perovskite LuGaO3 (Pnma) by DFT (r2SCAN) => isochoric heat capacity (50 K) 15.0 J/(mol K), isochoric heat capacity (100 K) 39.5 J/(mol K), isochoric heat capacity (200 K) 77.5 J/(mol K), isochoric heat capacity (298 K) 97.0 J/(mol K), isochoric heat capacity (600 K) 116.5 J/(mol K), isochoric heat capacity (1000 K) 121.5 J/(mol K)
monoclinic La2O2(O2) (C2/m) by DFT (r2SCAN) => isochoric heat capacity (50 K) 22.2 J/(mol K), isochoric heat capacity (100 K) 63.6 J/(mol K), isochoric heat capacity (200 K) 108.0 J/(mol K), isochoric heat capacity (298 K) 126.0 J/(mol K), isochoric heat capacity (600 K) 142.2 J/(mol K), isochoric heat capacity (1000 K) 147.0 J/(mol K)
triclinic MgVF6 (P-1) by r²SCAN+U => isochoric heat capacity (50 K) 25.6 J/(mol K), isochoric heat capacity (100 K) 72.0 J/(mol K), isochoric heat capacity (200 K) 132.0 J/(mol K), isochoric heat capacity (298 K) 160.8 J/(mol K), isochoric heat capacity (600 K) 188.0 J/(mol K), isochoric heat capacity (1000 K) 195.2 J/(mol K)
Ba2YBiO6 (R-3) by DFT (r2SCAN) => isochoric heat capacity (50 K) 56 J/(mol K), isochoric heat capacity (100 K) 118 J/(mol K), isochoric heat capacity (200 K) 183 J/(mol K), isochoric heat capacity (298 K) 211 J/(mol K), isochoric heat capacity (600 K) 238 J/(mol K), isochoric heat capacity (1000 K) 245 J/(mol K)
γ-barium metaphosphate (BaP2O6) by DFT (r2SCAN) => isochoric heat capacity (50 K) 33.3 J/(mol K), isochoric heat capacity (100 K) 69.3 J/(mol K), isochoric heat capacity (200 K) 116.1 J/(mol K), isochoric heat capacity (298 K) 145.8 J/(mol K), isochoric heat capacity (600 K) 191.7 J/(mol K), isochoric heat capacity (1000 K) 210.6 J/(mol K)
orthorhombic AgP2O6 (Cmcm) by DFT (r2SCAN) => isochoric heat capacity (50 K) 26.1 J/(mol K), isochoric heat capacity (100 K) 61.2 J/(mol K), isochoric heat capacity (200 K) 113.4 J/(mol K), isochoric heat capacity (298 K) 144.9 J/(mol K), isochoric heat capacity (600 K) 192.6 J/(mol K), isochoric heat capacity (1000 K) 211.5 J/(mol K)
monoclinic CoMn(PO4)2 (P21/m) by r²SCAN+U => isochoric heat capacity (50 K) 20 J/(mol K), isochoric heat capacity (100 K) 71 J/(mol K), isochoric heat capacity (200 K) 148 J/(mol K), isochoric heat capacity (298 K) 194 J/(mol K), isochoric heat capacity (600 K) 259 J/(mol K), isochoric heat capacity (1000 K) 283 J/(mol K)
Sr3Y2Ge3O12 (Ia-3d) by DFT (r2SCAN) => isochoric heat capacity (50 K) 60 J/(mol K), isochoric heat capacity (100 K) 170 J/(mol K), isochoric heat capacity (200 K) 314 J/(mol K), isochoric heat capacity (298 K) 386 J/(mol K), isochoric heat capacity (600 K) 464 J/(mol K), isochoric heat capacity (1000 K) 486 J/(mol K)
NaBS2O8 (P2/c) by DFT (r2SCAN) => isochoric heat capacity (50 K) 35 J/(mol K), isochoric heat capacity (100 K) 77 J/(mol K), isochoric heat capacity (200 K) 136 J/(mol K), isochoric heat capacity (298 K) 178 J/(mol K), isochoric heat capacity (600 K) 247 J/(mol K), isochoric heat capacity (1000 K) 277 J/(mol K)
triclinic Pb3P4O13 (P-1) by DFT (r2SCAN) => isochoric heat capacity (50 K) 98 J/(mol K), isochoric heat capacity (100 K) 176 J/(mol K), isochoric heat capacity (200 K) 274 J/(mol K), isochoric heat capacity (298 K) 338 J/(mol K), isochoric heat capacity (600 K) 434 J/(mol K), isochoric heat capacity (1000 K) 472 J/(mol K)
monoclinic Al2V2O7 (C2/c) by r²SCAN+U => isochoric heat capacity (50 K) 22 J/(mol K), isochoric heat capacity (100 K) 64 J/(mol K), isochoric heat capacity (200 K) 141 J/(mol K), isochoric heat capacity (298 K) 189 J/(mol K), isochoric heat capacity (600 K) 246 J/(mol K), isochoric heat capacity (1000 K) 263 J/(mol K)
SrZnAs2O7 (P21/c) by DFT (r2SCAN) => isochoric heat capacity (50 K) 41 J/(mol K), isochoric heat capacity (100 K) 98 J/(mol K), isochoric heat capacity (200 K) 166 J/(mol K), isochoric heat capacity (298 K) 204 J/(mol K), isochoric heat capacity (600 K) 250 J/(mol K), isochoric heat capacity (1000 K) 264 J/(mol K)
tetragonal Mn(dca)2 (MnC4N6) (P42/mnm) by DFT (r2SCAN) => isochoric heat capacity (50 K) 48 J/(mol K), isochoric heat capacity (100 K) 97 J/(mol K), isochoric heat capacity (200 K) 146 J/(mol K), isochoric heat capacity (298 K) 176 J/(mol K), isochoric heat capacity (600 K) 219 J/(mol K), isochoric heat capacity (1000 K) 244 J/(mol K)
cubic Tl2TiCl6 (Fm-3m) by r²SCAN+rVV10 => isochoric heat capacity (50 K) 103.5 J/(mol K), isochoric heat capacity (100 K) 156.6 J/(mol K), isochoric heat capacity (200 K) 198.9 J/(mol K), isochoric heat capacity (298 K) 211.5 J/(mol K), isochoric heat capacity (600 K) 221.4 J/(mol K), isochoric heat capacity (1000 K) 223.2 J/(mol K)
gamma-MnO2 (C2/m) by r²SCAN+U => isochoric heat capacity (50 K) 2.4 J/(mol K), isochoric heat capacity (100 K) 12.6 J/(mol K), isochoric heat capacity (200 K) 35.7 J/(mol K), isochoric heat capacity (298 K) 51.0 J/(mol K), isochoric heat capacity (600 K) 67.2 J/(mol K), isochoric heat capacity (1000 K) 72.0 J/(mol K); vs lab value: MnO2 (phase not stated): heat capacity 54.1 J/(mol K) (298 K)
orthorhombic CaZn (Cmcm) by DFT (r2SCAN) => isochoric heat capacity (50 K) 20.8 J/(mol K), isochoric heat capacity (100 K) 38.4 J/(mol K), isochoric heat capacity (200 K) 46.6 J/(mol K), isochoric heat capacity (298 K) 48.4 J/(mol K), isochoric heat capacity (600 K) 49.4 J/(mol K), isochoric heat capacity (1000 K) 49.8 J/(mol K)
monoclinic ThB4O8 (C2/c) by DFT (r2SCAN) => isochoric heat capacity (50 K) 17 J/(mol K), isochoric heat capacity (100 K) 47 J/(mol K), isochoric heat capacity (200 K) 113 J/(mol K), isochoric heat capacity (298 K) 169 J/(mol K), isochoric heat capacity (600 K) 261 J/(mol K), isochoric heat capacity (1000 K) 298 J/(mol K)
orthorhombic SrAu2P4 (Fddd) by DFT (r2SCAN) => isochoric heat capacity (50 K) 63.0 J/(mol K), isochoric heat capacity (100 K) 99.4 J/(mol K), isochoric heat capacity (200 K) 140.0 J/(mol K), isochoric heat capacity (298 K) 156.1 J/(mol K), isochoric heat capacity (600 K) 169.4 J/(mol K), isochoric heat capacity (1000 K) 172.9 J/(mol K)
tetragonal Ba2Fe2OS2F2 (I4/mmm) by DFT (r2SCAN) => isochoric heat capacity (50 K) 54.9 J/(mol K), isochoric heat capacity (100 K) 127.8 J/(mol K), isochoric heat capacity (200 K) 187.2 J/(mol K), isochoric heat capacity (298 K) 206.1 J/(mol K), isochoric heat capacity (600 K) 219.6 J/(mol K), isochoric heat capacity (1000 K) 222.3 J/(mol K)
monoclinic Ba2CaGa2P4 (C2/m) by r²SCAN+rVV10 => isochoric heat capacity (50 K) 65.7 J/(mol K), isochoric heat capacity (100 K) 135.0 J/(mol K), isochoric heat capacity (200 K) 191.7 J/(mol K), isochoric heat capacity (298 K) 207.9 J/(mol K), isochoric heat capacity (600 K) 220.5 J/(mol K), isochoric heat capacity (1000 K) 223.2 J/(mol K)
HfZr3O8 (P1) by DFT (r2SCAN) => isochoric heat capacity (50 K) 24 J/(mol K), isochoric heat capacity (100 K) 80 J/(mol K), isochoric heat capacity (200 K) 175 J/(mol K), isochoric heat capacity (298 K) 226 J/(mol K), isochoric heat capacity (600 K) 277 J/(mol K), isochoric heat capacity (1000 K) 290 J/(mol K)
monoclinic Pr2Te4O11 (C2/c) by DFT (r2SCAN) => isochoric heat capacity (50 K) 78 J/(mol K), isochoric heat capacity (100 K) 173 J/(mol K), isochoric heat capacity (200 K) 282 J/(mol K), isochoric heat capacity (298 K) 337 J/(mol K), isochoric heat capacity (600 K) 396 J/(mol K), isochoric heat capacity (1000 K) 413 J/(mol K)
tetragonal Ca2ZnBiN (P4/mmm) by DFT (r2SCAN) => isochoric heat capacity (50 K) 38.0 J/(mol K), isochoric heat capacity (100 K) 75.0 J/(mol K), isochoric heat capacity (200 K) 105.5 J/(mol K), isochoric heat capacity (298 K) 115.0 J/(mol K), isochoric heat capacity (600 K) 122.0 J/(mol K), isochoric heat capacity (1000 K) 124.0 J/(mol K)
CrB-type scandium monosilicide (ScSi) by DFT (r2SCAN) => isochoric heat capacity (50 K) 4.4 J/(mol K), isochoric heat capacity (100 K) 19.6 J/(mol K), isochoric heat capacity (200 K) 37.6 J/(mol K), isochoric heat capacity (298 K) 43.6 J/(mol K), isochoric heat capacity (600 K) 48.2 J/(mol K), isochoric heat capacity (1000 K) 49.2 J/(mol K)
orthorhombic SrAg2 (Imma) by DFT (r2SCAN) => isochoric heat capacity (50 K) 44.1 J/(mol K), isochoric heat capacity (100 K) 64.5 J/(mol K), isochoric heat capacity (200 K) 72.0 J/(mol K), isochoric heat capacity (298 K) 73.5 J/(mol K), isochoric heat capacity (600 K) 74.4 J/(mol K), isochoric heat capacity (1000 K) 74.7 J/(mol K)
rhombohedral FrGeCl3 (R3m) by r²SCAN+rVV10 => isochoric heat capacity (50 K) 67.0 J/(mol K), isochoric heat capacity (100 K) 97.5 J/(mol K), isochoric heat capacity (200 K) 115.5 J/(mol K), isochoric heat capacity (298 K) 120.5 J/(mol K), isochoric heat capacity (600 K) 123.5 J/(mol K), isochoric heat capacity (1000 K) 124.5 J/(mol K)
trigonal Sr3Te2Se (P-3m1) by r²SCAN+rVV10 => isochoric heat capacity (50 K) 75.6 J/(mol K), isochoric heat capacity (100 K) 123.0 J/(mol K), isochoric heat capacity (200 K) 142.2 J/(mol K), isochoric heat capacity (298 K) 146.4 J/(mol K), isochoric heat capacity (600 K) 148.8 J/(mol K), isochoric heat capacity (1000 K) 149.4 J/(mol K)
Bi2Si3O9 (P63/m) by DFT (r2SCAN) => isochoric heat capacity (50 K) 49 J/(mol K), isochoric heat capacity (100 K) 106 J/(mol K), isochoric heat capacity (200 K) 186 J/(mol K), isochoric heat capacity (298 K) 235 J/(mol K), isochoric heat capacity (600 K) 307 J/(mol K), isochoric heat capacity (1000 K) 332 J/(mol K)
rhombohedral NaDySe2 (R-3m) by r²SCAN+rVV10 => isochoric heat capacity (50 K) 36.8 J/(mol K), isochoric heat capacity (100 K) 73.6 J/(mol K), isochoric heat capacity (200 K) 92.0 J/(mol K), isochoric heat capacity (298 K) 96.0 J/(mol K), isochoric heat capacity (600 K) 98.8 J/(mol K), isochoric heat capacity (1000 K) 99.6 J/(mol K)
CsCl-type caesium auride (CsAu) by DFT (r2SCAN) => isochoric heat capacity (50 K) 43.2 J/(mol K), isochoric heat capacity (100 K) 48.0 J/(mol K), isochoric heat capacity (200 K) 49.4 J/(mol K), isochoric heat capacity (298 K) 49.6 J/(mol K), isochoric heat capacity (600 K) 49.8 J/(mol K), isochoric heat capacity (1000 K) 49.8 J/(mol K)
rhombohedral Zn3Al2SeS5 (R3) by DFT (r2SCAN) => isochoric heat capacity (50 K) 60 J/(mol K), isochoric heat capacity (100 K) 133 J/(mol K), isochoric heat capacity (200 K) 212 J/(mol K), isochoric heat capacity (298 K) 242 J/(mol K), isochoric heat capacity (600 K) 265 J/(mol K), isochoric heat capacity (1000 K) 271 J/(mol K)
orthorhombic In2SnSiP4 (Fmm2) by DFT (r2SCAN) => isochoric heat capacity (50 K) 54.4 J/(mol K), isochoric heat capacity (100 K) 103.2 J/(mol K), isochoric heat capacity (200 K) 157.6 J/(mol K), isochoric heat capacity (298 K) 177.6 J/(mol K), isochoric heat capacity (600 K) 193.6 J/(mol K), isochoric heat capacity (1000 K) 197.6 J/(mol K)